- LiY₂Si₂ in P4/mbm: r²SCAN magnetic moment 0.74 μB/formula unit